We ran r²SCAN+rVV10 on Ba₅Se₄S (space group Immm) and found that its axial strain ε_a (%) at a volume strain of 1% is 0.33, its Δb/b (%) per 1% ΔV/V is 0.34 and its axial strain ε_c (%) at a volume strain of 1% is 0.33.

When Cs₂GeS₄ (space group C2/m) is calculated with r²SCAN+rVV10, the vibrational free energy F_vib at T = 50 K is 31 meV/atom, the vibrational free energy F_vib at T = 100 K is 24 meV/atom, the vibrational free energy F_vib at T = 200 K is 0.0 meV/atom, the vibrational free energy F_vib at T = 298 K is -35 meV/atom, the vibrational free energy F_vib at T = 600 K is -185 meV/atom and the vibrational free energy F_vib at T = 1000 K is -442 meV/atom.

We ran r²SCAN on Rh4Zn3Ge (space group R-3m) and found that its NN Rh–Ge separation is 2.50 Å and its NN Rh–Zn separation is 2.54 Å.

We ran HSE on InAl2N3 (space group P63mc) and found that its calculated minimum vertical gap between the valence and conduction bands is 2.47 eV.

When LaAl (space group Cmcm) is calculated with PBE+D3, the lattice constant a is 9.377 Å, the lattice parameter b is 7.668 Å and the length of lattice vector c is 5.653 Å.

When Y₂Pd₃Ag₂ (space group C2/m) is calculated with r²SCAN, the plasma energy ħω_p is 4.46 eV, the Fermi-surface rms average of v_F is 5.63 ×10⁵ m/s, the ρ_0λ product is 14.8 ×10⁻¹⁶ Ω m², the lowest Drude plasma frequency is 3.91 eV, the plasma frequency along the direction where it is highest is 5.05 eV and the product of resistivity and electron mean free path along the most favourable axis is 11.8 ×10⁻¹⁶ Ω m².

We ran r²SCAN on Ba₂Sr₂Mn₂TaSbO₁₁F (space group I4₁) and found that its largest site-resolved magnetic moment is 3.93 Bohr magnetons, its saturation magnetic polarisation J_s is 0.00 T and its magnetic energy difference ΔE = E_other − E_FM (lowest-energy other order) is -8 meV per magnetic atom.

We ran r²SCAN on NbMo₇ (space group Im3̄m) and found that its density of states within about 0.2 eV of the Fermi energy is 0.572 states/eV per atom.